Computed values

Task: estimate the rev-vdW-DF2 result for PbSiC2 (space group #164).
Answer: unit cell volume 116.2 Å³ and number of atoms in the cell 8

Task: estimate the r2SCAN result for Ca2Cd2P2Se (space group #166).
Answer: unit cell volume (hexagonal axes) 494.1 Å³ and number of formula units Z 3

Task: estimate the r2SCAN result for NiRhCu14 (space group #38).
Answer: unit cell volume 369.9 Å³ and number of formula units Z 2

Q: What does BEEF-vdW give for phosphorus pentaselenide (space group #14)?
A: The unit cell volume is 925.7 Å³ and the number of formula units Z is 4.

Task: estimate the PBEsol result for Ta2WMo (space group #123).
Answer: unit cell volume 65.60 Å³, number of formula units Z 1 and volume per atom 16.40 Å³

Q: What does HSE06 give for Nb2Ni4Al3Ge3 (space group I4/mmm)?
A: The unit cell volume (Z = 2) is 320.5 Å³.

Q: What does r2SCAN give for SrGaAsO (space group #186)?
A: The unit cell volume is 165.8 Å³, the number of formula units Z is 2 and the volume per atom is 20.73 Å³.

Q: What does r2SCAN give for Zr5Ga2Sb2 (space group #64)?
A: The unit cell volume is 779.4 Å³, the number of atoms in the cell is 36 and the volume per atom is 21.65 Å³.

Task: estimate the PBEsol result for hafnium germanate (space group #125).
Answer: unit cell volume (Z = 2) 120.7 Å³

Task: estimate the HSE06+D3 result for SrCd2I6 (space group #164).
Answer: unit cell volume (Z = 1) 329.0 Å³

Q: What does PBE give for Hf6ZrTiN8 (space group #225)?
A: The unit cell volume is 734.9 Å³ and the number of formula units Z is 4.

Q: What does r²SCAN+SOC give for LaCu2SnGe (space group #107)?
A: The unit cell volume is 198.7 Å³ and the number of atoms in the cell is 10.

Q: What does MS0 give for rock salt calcia (space group #225)?
A: The unit cell volume (8 atoms) is 112.6 Å³ and the volume per atom is 14.08 Å³.

Task: estimate the HSE06 result for CsBrF2 (space group #194).
Answer: unit cell volume 257.7 Å³, number of formula units Z 2 and volume per atom 32.21 Å³

Q: What does PBEsol give for HfPd3Zn2 (space group #123)?
A: The unit cell volume is 91.41 Å³, the number of formula units Z is 1 and the volume per atom is 15.24 Å³.

Task: estimate the r2SCAN result for KAg2PSe4 (space group #121).
Answer: unit cell volume 417.4 Å³ and number of formula units Z 2

Q: What does r2SCAN give for BaGeF4 (space group #129)?
A: The unit cell volume (Z = 2) is 191.8 Å³ and the volume per atom is 15.98 Å³.

Task: estimate the r2SCAN result for PdHf2O6 (space group #29).
Answer: unit cell volume 809.3 Å³, number of atoms in the cell 72 and volume per atom 11.24 Å³

Task: estimate the r2SCAN result for BaIrGe3 (space group #42).
Answer: unit cell volume (Z = 4) 426.0 Å³

Q: What does LDA give for elpasolite CLLC?
A: The unit cell volume is 1117 Å³ and the number of formula units Z is 4.

Q: What does r2SCAN give for MgZr4N6 (space group C2/m)?
A: The unit cell volume (22 atoms) is 281.4 Å³.

Q: What does PBE give for Sc6AlSn (space group #187)?
A: The unit cell volume is 179.2 Å³ and the number of atoms in the cell is 8.

Task: estimate the vdW-DF3-opt2 result for ZrSn2S6 (space group #148).
Answer: unit cell volume (hexagonal axes, 27 atoms) 621.7 Å³

Task: estimate the PET-OMat-S (machine-learned potential) result for TaNbCo4 (space group F-43m).
Answer: unit cell volume 303.3 Å³, number of atoms in the cell 24 and volume per atom 12.64 Å³

Task: estimate the r²SCAN+rVV10 result for Na2VCl6 (space group #147).
Answer: unit cell volume (Z = 1) 217.6 Å³

Task: estimate the r²SCAN+rVV10 result for TlAmS2 (space group #166).
Answer: unit cell volume (hexagonal axes) 319.8 Å³ and number of formula units Z 3

Task: estimate the SevenNet-l3i5 (machine-learned potential) result for Na2TaNbO6 (space group #148).
Answer: unit cell volume (hexagonal axes, 30 atoms) 369.3 Å³

Q: What does r2SCAN give for PbSi3C3Sn (space group Pm)?
A: The unit cell volume (Z = 2) is 249.1 Å³ and the volume per atom is 15.57 Å³.

Q: What does LDA give for KBH4 (space group P42/nmc)?
A: The unit cell volume is 128.4 Å³ and the number of formula units Z is 2.

Q: What does LDA give for Ga2TeSe (space group #8)?
A: The unit cell volume (8 atoms) is 211.8 Å³.

Task: estimate the PET-OMat-S (machine-learned potential) result for Cd5ZnSTe5 (space group #156).
Answer: unit cell volume 401.0 Å³ and number of formula units Z 1

Q: What does PBEsol+D3(BJ) give for As4O2Se3S (space group #1) (remark: doubtful: this method may have relaxed the cell to another structure than the given one)?
A: The unit cell volume is 187.0 Å³ and the number of atoms in the cell is 10.